With r2SCAN+U, we obtain for tetragonal lithium nickel zirconium oxide Li2NiZrO4 (I-4m2, #119) a magnetic moment of 0.00 μB per formula unit.
Calculations on triclinic NaGdTiGeO6 (P-1, #2) with r2SCAN+U yield a magnetic moment of 0.00 μB per formula unit.
Calculations on V2PBr (Amm2) with vdW-DF yield a magnetic moment of 0.00 μB per formula unit.
Calculations on MnFeCo4Ni4 (Pmm2) with HISS (remark: doubtful: the cell isn't fully relaxed; another spin order may be lower) yield a magnetic moment of 19.30 μB per formula unit.
With GGA-PBEsol, we obtain for hexagonal iron germanide Fe3Ge2 (P-6m2, #187) a magnetic moment of 5.29 μB per formula unit.
Calculations on Cr3Fe4 (I4/mmm) with r²SCAN yield a magnetic moment of 0.00 μB per formula unit.
Calculations on rhombohedral yttrium copper arsenide Y3Cu3As4 (R-3m, #166) with r2SCAN+rVV10 yield a magnetic moment of 0.00 μB per formula unit.
With r²SCAN, we obtain for orthorhombic magnesium ruthenium silicide MgRu6Si5 (Immm, #71) a magnetic moment of 0.00 μB per formula unit.
With HSE, we obtain for ZnFe2CrO6 (R3) a magnetic moment of 4.0 μB per formula unit.
With r²SCAN, we obtain for cubic Fr2MnFe(CN)6 (Fm-3m, #225) a magnetic moment of 5.00 μB per formula unit.
Calculations on tetragonal Mg-Gd-Li compound Mg2GdLi (I4/mmm, #139) with WC yield a magnetic moment of 0.00 μB per formula unit.
With r²SCAN, we obtain for rhombohedral Nb-Ni-Be compound Nb2Ni2Be15 (R-3m, #166) a magnetic moment of 0.00 μB per formula unit.
With r²SCAN, we obtain for LaMnB4 (Cmmm) a magnetic moment of 0.00 μB per formula unit.
Calculations on NaCu5S3 (P6322) with r2SCAN+rVV10 yield a magnetic moment of 0.00 μB per formula unit.
With r2SCAN0, we obtain for orthorhombic perovskite SrHfO3 (Pnma, #62) a magnetic moment of 0.00 μB per formula unit.
Calculations on orthorhombic CdGa2GeAs4 (P222_1, #17) with r2SCAN+rVV10 yield a magnetic moment of 0.00 μB per formula unit.
With SOGGA11, we obtain for tetragonal lead vanadium oxide Pb3V2O7 (I4/mmm, #139) (remark: another spin order may be lower) a magnetic moment of 0.91 μB per formula unit.
With GGA-PBEsol, we obtain for Sc6CoNi (Cmmm) (remark: doubtful; another spin order may be lower) a magnetic moment of 0.50 μB per formula unit.
With r2SCAN+rVV10, we obtain for As2Se5 (Fdd2) a magnetic moment of 0.00 μB per formula unit.
Calculations on hexagonal niobium vanadium selenide Nb3VSe6 (P6_322, #182) with RPBE yield a magnetic moment of 2.02 μB per formula unit.
With r²SCAN, we obtain for monoclinic Si2O3Br2 (C2, #5) a magnetic moment of 0.00 μB per formula unit.
Calculations on tetragonal Mn-Al compound MnAl2 (I4_1/amd, #141) with r²SCAN yield a magnetic moment of 2.8 μB per formula unit.
Calculations on rhombohedral Rb-Na-Hg-Bi compound Rb2Na2HgBi2 (R-3m, #166) with GGA-PBE yield a magnetic moment of 0.00 μB per formula unit.
Calculations on Ruddlesden–Popper Na2Gd2Ti3O10 with r²SCAN yield a magnetic moment of 0.00 μB per formula unit.